scandium monotelluride (ScTe) (space group #129); r2SCAN+rVV10; elastic shear modulus 34.4 GPa; Young's modulus of elasticity 86.6 GPa; Poisson's ratio ν 0.26; density ρ 5.71 g/cc; bulk modulus 56.2 GPa; universal anisotropy factor AU 1.4; vs experiment: ScTe (hexagonal, P63/mmc): density = 5.65 g/cm³ (298 K)